First-principles data

Tl2Zn3S4 (Ibam, No. 72) was studied in r²SCAN, where its cell volume V equals 827.3 Å³ and its number of formula units Z equals 4.
NbSn (Cmcm, No. 63) was studied in PBEsol, where its cell volume V (Z = 12) equals 482.0 Å³.
Al2Ti2O7 (C2/c) was studied in r²SCAN, where its cell volume V (Z = 4) equals 519.0 Å³.
Within r²SCAN, CsSnCl3 (cesium tin trichloride) (I4/mcm, No. 140) is found to have a cell volume V of 684.4 Å³ and a number of atoms in the cell of 20.
SrPtSn3 (Fmm2, No. 42) was studied in optB88-vdW, where its cell volume V equals 554.6 Å³ and its number of atoms in the cell equals 20.
FeSc(AsO4)2 (I-4m2, No. 119) was studied in r2SCAN+U, where its cell volume V equals 268.1 Å³ and its number of atoms in the cell equals 24.
Within MS-PBEl, SbAlPAs (R3m, No. 160) is found to have a cell volume V (hexagonal axes, 24 atoms) of 656.5 Å³.
Within PBEsol, Ta2W4Ga5B3 (C2, No. 5) is found to have a cell volume V (Z = 2) of 383.6 Å³.
Within PBE, CuAl7 (R-3m, No. 166) is found to have a cell volume V (hexagonal axes) of 379.8 Å³, a number of atoms in the cell of 24 and a volume per atom of 15.83 Å³.
Be2SiCN4 (I212121, No. 24) was studied in PBEsol, where its cell volume V equals 239.0 Å³, its number of atoms in the cell equals 32 and its volume per atom equals 7.468 Å³.
Ni3InAs (Pmmn, No. 59) was studied in r²SCAN, where its cell volume V equals 137.0 Å³ and its number of formula units Z equals 2.
Mg7Mn (Fm-3m) was studied in PBE (remark: not the ground state), where its cell volume V (Z = 4) equals 686.3 Å³.